HSEsol gives LiGaSnS4 (space group I-4) a volume of the conventional unit cell of 318.2 Å³ and a number of formula units Z of 2.

OFR2 gives AgSiY (space group P63/mmc) a volume of the conventional unit cell of 121.5 Å³, a number of atoms in the cell of 6 and a volume per atom of 20.24 Å³.